formula & symmetry & case & functional & remark & result & measured \\
\hline
Ta3W2Nb & Cmm2 & - & TM & - & electronic density of states near the Fermi level (within about 0.2 eV) 0.970 states/eV per atom & - \\
double perovskite Sr$_2$NdTaO$_6$ & - & vacancy on the Nd sublattice (VNd) & r²SCAN with HSE06 band edges & - & number of unpaired electrons outside 4f shells in charge state +3 0.00; number of unpaired electrons outside 4f shells in charge state +2 1; number of unpaired electrons outside 4f shells in charge state -2 1; number of unpaired electrons outside 4f shells in charge state -3 0.00 & - \\
trigonal Bi$_4$GeS$_7$ & P$\bar{3}$m1 & - & r²SCAN+rVV10 & - & ΔE$_{hull}$ 55 meV atom⁻¹; energy of cohesion 3.36 eV/atom; mass density 6.26 g cm⁻³; E$_{form}$ (SOC) -0.269 eV/atom & - \\
YSc2AlN4 & Cmmm & - & DFT (r2SCAN) & doubtful & CBM effective mass 0.30 mₑ & - \\
CrRhSnO6 & P42nm & - & r²SCAN+U & - & spin polarization P of the electric current 100 % & - \\
monoclinic SrZn$_2$N$_2$ & C2/m & - & DFT (r2SCAN) & - & B/G 1.83; longitudinal wave speed c$_L$ 5.81 km s⁻¹; shear wave velocity 3.27 km s⁻¹; Debye velocity 3.64 km s⁻¹; θ$_{Debye}$ 454 K; minimum lattice thermal conductivity κ$_{min}$ 1.2 W m⁻¹ K⁻¹ & - \\
hexagonal MgPt$_3$Ga$_2$ & P6/mmm & - & DFT (r2SCAN) & - & imaginary dielectric function ε$_2$ (interband only) at 3 eV 9.9; imaginary dielectric function ε$_2$ (interband only) at 5 eV 4.5 & - \\
rhombohedral RbPt$_2$Se$_3$ & R$\bar{3}$m & - & r²SCAN+SOC & The undoped crystal's own electrons and holes change the coefficient by 10 μV/K or more up to 10¹⁹ per cm³ at 900 K, and the second set's often at heavier doping and lower temperature too. Those values, of which some even have their sign reversed, hang on the gap, and on giving electrons and holes the same relaxation time. r2SCAN usually makes a gap too narrow. HSE06 gives these bands a gap of 1.53 eV & 600 K thermoelectric power (TEP) without doping -593 μV/K; 900 K thermoelectric power (TEP) without doping -447 μV/K & - \\
chalcopyrite CuGaS$_2$ & - & - & DFT (r2SCAN) & - & mass density 4.40 g cm⁻³; E$_{compound}$ − E$_{competing}$ phases -68 meV atom⁻¹ & density 4.4 g/cm³ (gallite, calculated from lattice constants, X-ray cell) \\
orthorhombic Ba$_4$Pt$_3$Ag & Pmm2 & - & DFT (r2SCAN) & - & density of states at the Fermi level 0.31 per eV per atom & - \\
monoclinic C$_7$H$_5$FO$_3$ & P2$_1$/c & - & r²SCAN+rVV10 & - & ΔE$_{hull}$ 215 meV atom⁻¹; energy of cohesion 5.23 eV/atom; mass density 1.76 g cm⁻³ & - \\
tetragonal Os(NH$_3$)$_4$(NO)Cl$_3$ & I4mm & - & r²SCAN+rVV10 & - & dE_g/dP -41.0 meV/GPa; theoretical ∂E$_g$/∂(ln V) 0.82 eV; theoretical direct-gap volume deformation potential a$_V$ 0.83 eV; hydrostatic bulk modulus 19.9 GPa & - \\
monoclinic CaCuCrTe$_3$ & P2$_1$/m & - & r²SCAN+rVV10 shifted to the HSE06 gap & - & theoretical energy difference ΔE (absorption onset minus band gap) 0.43 eV; E$_{onset}$ (direct absorption, α = 10/μm) 1.45 eV; direct-transition absorption coefficient α(589 nm) 30 per μm; theoretical maximum power conversion efficiency of a 0.5 μm thick solar cell from direct absorption 9.8 % & - \\
orthorhombic Sr$_3$Au$_2$Zn$_9$ & Immm & - & DFT (r2SCAN) & - & atomic volume 20.0 Å³/atom & - \\
cubic KHgF$_3$ & Pm$\bar{3}$m & - & hybrid DFT (HSE06) & - & theoretical band gap E$_g$ 2.27 eV & - \\
orthorhombic KCdCl$_3$(101) slab & Pnma & terminated by Cl over K, from the bulk band edges & hybrid DFT (HSE06) & - & surface EA 3.01 eV & - \\